Calculated properties

| crystal | symmetry | method | remark | result |
|---|---|---|---|---|
| LiCe3(PO4)4 | P1 | r2SCAN+U | - | volume of the conventional unit cell 300.2 Å³; number of formula units Z 1; volume per atom 12.51 Å³ |
| CuSiAsO | R3m | r²SCAN | - | volume of the conventional unit cell (hexagonal axes) 192.5 Å³; number of atoms in the cell 12 |
| KAgHgS2 (potassium silver mercury sulfide) | P-1 | SevenNet-0 (machine-learned potential) | - | volume of the conventional unit cell 286.5 Å³; number of atoms in the cell 10 |
| Hg2Zn4S3Se3 | P3m1 | PET-OMAD-S (machine-learned potential) | - | volume of the conventional unit cell 272.8 Å³; number of atoms in the cell 12; volume per atom 22.73 Å³ |
| Ru2Si (ruthenium silicide) | Fm-3m | LAK | - | volume of the conventional unit cell 179.9 Å³; number of atoms in the cell 12 |
| RbB2NbO6 | R-3 | GGA-PBEsol | - | volume of the conventional unit cell (hexagonal axes, Z = 3) 395.6 Å³ |
| WN (tungsten nitride) | F-43m | GGA-PBE | - | volume of the conventional unit cell 100.3 Å³; number of formula units Z 4; volume per atom 12.54 Å³ |
| intermetallic W5Mo | Cmmm | PET-OMat-S (machine-learned potential) | - | volume of the conventional unit cell (12 atoms) 193.3 Å³ |
| Cu4SbAs | P4mm | LAK | - | volume of the conventional unit cell 96.20 Å³; number of formula units Z 1 |
| intermetallic Pd4Au7 | P-1 | GGA-PBEsol | - | volume of the conventional unit cell 176.4 Å³; number of atoms in the cell 11 |
| TiSiO4 | I41md | GGA-PBE | - | volume of the conventional unit cell (24 atoms) 225.0 Å³ |
| luzonite-type In3GaAs4 | P-43m | r²SCAN | - | volume of the conventional unit cell 215.8 Å³; number of atoms in the cell 8 |
| SiSeS | P4/mbm | SevenNet-l3i5 (machine-learned potential) | doubtful: it relaxed to a cell whose proportions differ from the given one's by over 8% | volume of the conventional unit cell (Z = 4) 229.1 Å³; volume per atom 19.09 Å³ |
| HgGe2SnTe5 | P3m1 | optB88-vdW | - | volume of the conventional unit cell (9 atoms) 277.0 Å³ |
| fcc Ru | - | r²SCAN | - | volume of the conventional unit cell (4 atoms) 54.24 Å³ |
| ZrIrPtZn | I-4m2 | PET-OMat-S (machine-learned potential) | - | volume of the conventional unit cell 129.7 Å³; number of formula units Z 2; volume per atom 16.21 Å³ |
| Ba6GeO8 | Fm-3m | GGA-PBEsol | - | volume of the conventional unit cell (60 atoms) 1198 Å³; volume per atom 19.97 Å³ |
| LiYbO2 (lithium ytterbium oxide) | R-3m | BEEF-vdW | - | volume of the conventional unit cell (hexagonal axes, 12 atoms) 141.7 Å³ |
| AgCd3Ga5AlN6 | P3m1 | r²SCAN | - | volume of the conventional unit cell (Z = 1) 217.3 Å³ |
| In4Ga2Se5S | P3m1 | r2SCAN+D3(BJ) | - | volume of the conventional unit cell (Z = 1) 327.2 Å³ |
| NaLuHgF6 (sodium lutetium mercury fluoride) | P-3 | PBE0 | - | volume of the conventional unit cell 221.4 Å³; number of atoms in the cell 18 |
| Ba4BiSb (barium bismuth antimonide) | I4mm | GGA-PBEsol | - | volume of the conventional unit cell 531.5 Å³; number of atoms in the cell 12 |
| In3Ga2N3As2 | Imm2 | PET-OMAD-S (machine-learned potential) | - | volume of the conventional unit cell 356.6 Å³; number of atoms in the cell 20 |
| In2STe2 | Imm2 | r²SCAN | - | volume of the conventional unit cell (10 atoms) 340.1 Å³ |
| Li2TaNbO6 (lithium tantalum niobium oxide) | Amm2 | GGA-PBEsol | - | volume of the conventional unit cell 278.5 Å³; number of atoms in the cell 20; volume per atom 13.92 Å³ |
| CsCuS2 | Cmcm | r²SCAN | - | volume of the conventional unit cell (Z = 4) 528.3 Å³; volume per atom 33.02 Å³ |
| BiGa3O6 (bismuth gallium oxide) | Pbcm | r²SCAN | - | volume of the conventional unit cell 436.4 Å³; number of formula units Z 4 |
| In2PN | P-4m2 | GGA-PBE | - | volume of the conventional unit cell (Z = 1) 83.33 Å³ |
| Ti2ZnAl3 | P2/m | PET-OMAD-S (machine-learned potential) | - | volume of the conventional unit cell 91.55 Å³; number of formula units Z 1 |
| WP | P-6m2 | PET-OMAD-S (machine-learned potential) | - | volume of the conventional unit cell 28.49 Å³; number of formula units Z 1; volume per atom 14.24 Å³ |
| Lu2Cu2O5 (lutetium copper oxide) | Pna21 | HSE | - | volume of the conventional unit cell 453.6 Å³; number of formula units Z 4 |
| intermetallic Ni2AuPb | P4/mmm | LDA | - | volume of the conventional unit cell 58.47 Å³; number of atoms in the cell 4 |